tetragonal Ba2CeWS6 in P4/mmm
functional: PET-OMat-S (machine-learned potential)
cell volume V (10 atoms): 261.3 Å³

hexagonal YCuGe in P63/mmc
functional: r2SCAN
cell volume V: 114.8 Å³
number of formula units Z: 2
volume per atom: 19.13 Å³

cubic Ni2MnIn in Fm-3m
functional: r2SCAN
cell volume V: 218.9 Å³
number of formula units Z: 4

fluorite-type PtAl2 in Fm-3m
functional: PET-MAD-S 1.6 (machine-learned potential)
cell volume V (Z = 4): 206.9 Å³

monoclinic SrB5C2N2H3 in Cm
functional: HSE06
cell volume V (Z = 2): 246.0 Å³
volume per atom: 9.460 Å³

tetragonal Ag2HgO2 in P43212
functional: r2SCAN
cell volume V: 324.0 Å³
number of atoms in the cell: 20
volume per atom: 16.20 Å³

monoclinic InGaPSb in Cc
functional: PBEsol
cell volume V: 425.3 Å³
number of formula units Z: 4
volume per atom: 26.58 Å³

lakargiite (CaZrO3)
functional: BEEF-vdW
cell volume V (Z = 4): 265.4 Å³

orthorhombic LaBiSb in Cmcm
functional: r²SCAN+rVV10
cell volume V (12 atoms): 367.8 Å³

spinel MgSc2Se4 in Fd-3m
functional: r2SCAN
cell volume V (56 atoms): 1395 Å³

monoclinic ordered Zn0.75Hg0.25S0.5Se0.5 in C2
functional: PBEsol
cell volume V: 355.0 Å³
number of atoms in the cell: 16

TiGeSi in C2/c
functional: r2SCAN
cell volume V (Z = 4): 178.8 Å³
volume per atom: 14.90 Å³